Computed values

formula  space group  system  functional  remark  result
Mn₂Pd₅Ge  Pbam, no. 55  -  r2SCAN meta-GGA  -  density of electronic states at εF 0.21 per eV per atom
BaCaPdAl  R3m  -  r²SCAN+rVV10  -  ωp 3.49 eV; square root of the mean-square Fermi velocity 4.53 ×10⁵ m/s; product of resistivity and mean free path 20.3 ×10⁻¹⁶ Ω m²; minimum unscreened plasma frequency 2.24 eV; largest principal value of ωp 3.97 eV; resistivity–mean free path product along the best axis 16.2 ×10⁻¹⁶ Ω m²
Sr6Al2Sn  Immm  119Sn Mössbauer spectrum  r2SCAN meta-GGA  -  mean isomer shift δ with respect to CaSnO₃ or SnO₂ 2.00 mm/s
TiIr₂Cu  P4/mmm, no. 123  -  r2SCAN meta-GGA  -  theoretical Eg 0.0 eV
Mg₂HgSe₃  Cmc2₁, no. 36  -  r²SCAN+rVV10  -  hydrogenic donor ionization energy ED 31.6 meV; orbit radius of a donor electron in the hydrogenic model 23.7 Å; ε_static (point-charge screening) 9.7
β-Si3N4  P63/m  Mg on Si's site  HSE06 hybrid DFT  shallow levels aren't counted  most positive stable charge state 0 e; lowest stable q -2 e
ScVB4  P6/mmm  -  LAK  -  DOS near EF (about ±0.2 eV) 0.202 states/eV per atom
KLiSi₂O₅  P2₁, no. 4  CB electrons  HSE06+SOC  -  thermopower at 300 K for a doping level of 1e+18 cm⁻³ -405 μV K⁻¹; thermopower at 300 K for a doping level of 1e+19 cm⁻³ -214 μV K⁻¹; thermopower at 300 K for a doping level of 1e+20 cm⁻³ -69 μV K⁻¹
P-3m1 Nd2O2Se(0001) on P-3m1 Pr2O3(0001)  -  -  r²SCAN+rVV10  -  W_sep 2.18 J/m²; closest atomic contact across the interface 2.41 Å; interface dipole potential step ΔV 0.170 eV
MgGa₂Se₄  I4̄, no. 82  -  PET-MAD-S 1.6 (machine-learned potential)  -  mean atomic volume 26 Å^3/atom
ordered ZnGe₀.₅Si₀.₅N₂  I4̄, no. 82  Si-site P (P_Si)  r²SCAN with HSE06 band edges  -  (+/0) defect level above the top of the valence band 3.96 eV; (+/0) defect level below the bottom of the conduction band 0.04 eV
Sr₂AcCoO₅  I4/mcm, no. 140  -  r²SCAN+U shifted to the HSE06 gap  -  theoretical absorption onset energy minus bandgap 0.56 eV; optical absorption edge at 10 μm⁻¹ (direct transitions only) 3.57 eV; direct-transition absorption coefficient α(589 nm) 0.00 per μm; photovoltaic efficiency limit of a 0.5 μm film from direct optical transitions 3.8 %
Ag6GeO4(SO4)  I41/amd  -  r2SCAN meta-GGA  -  imaginary part of the interband dielectric function at 3 eV 2.7; imaginary part of the interband dielectric function at 5 eV 2.9
RbCuWO₄  I4̄, no. 82  (001) biaxial strain, ε = -3%  HSE06 hybrid DFT  -  theoretical minimum vertical band gap 3.690 eV; E_strained − E_unstrained 5.419 meV/atom; mean in-plane normal stress in the tension-positive convention -1.370 GPa
HoErCBr₂  P3m1, no. 156  -  r²SCAN+rVV10  -  me* 0.48 m_e
Cd₅ZnO₆  C2/m, no. 12  -  HSE06+SOC  -  intrinsic electrical conductivity in the most conductive direction divided by the relaxation time at 600 K 0.00066 ×10¹⁸ per Ω m s; intrinsic electrical conductivity in the most conductive direction divided by the relaxation time at 900 K 0.033 ×10¹⁸ per Ω m s; undoped electrical conductivity normalised by relaxation time τ (second principal axis, 600 K) 0.00064 ×10¹⁸ per Ω m s; undoped electrical conductivity normalised by relaxation time τ (second principal axis, 900 K) 0.032 ×10¹⁸ per Ω m s; σ/τ (no doping, third principal direction, T = 600 K) 0.00061 ×10¹⁸ per Ω m s; σ/τ (no doping, third principal direction, T = 900 K) 0.031 ×10¹⁸ per Ω m s